DFT results

La4PtAgAu2 [No. 166] | DFT-r2SCAN | energy above hull: 60 meV/atom | cohesive energy: 4.68 eV/atom | states at Fermi level: 0.86 per eV per atom | unenhanced Sommerfeld coefficient: 16.16 mJ/(mol K²) | density: 9.84 g/cm³ | formation energy with spin-orbit coupling: -0.789 eV/atom
La2RhGa10 [No. 139] | DFT-r2SCAN | energy above hull: 0.0 meV/atom | cohesive energy: 3.82 eV/atom | states at Fermi level: 0.29 per eV per atom | unenhanced Sommerfeld coefficient: 8.8 mJ/(mol K²) | density: 7.11 g/cm³
Co2GeAs [No. 14] | DFT-r2SCAN | energy above hull: 0.0 meV/atom | cohesive energy: 4.22 eV/atom | states at Fermi level: 0.20 per eV per atom | unenhanced Sommerfeld coefficient: 1.88 mJ/(mol K²) | density: 8.52 g/cm³
Sc6Mg5In [No. 65] | DFT-r2SCAN | energy above hull: 3 meV/atom | cohesive energy: 3.07 eV/atom | states at Fermi level: 0.90 per eV per atom | unenhanced Sommerfeld coefficient: 25.3 mJ/(mol K²) | density: 3.05 g/cm³